Simulation summary

At the PBEsol level, Ba2PBr [R-3m] (remark: doubtful) shows a mean electronic dielectric constant ε_∞ of 5.960 and a mean long-wavelength refractive index of 2.441.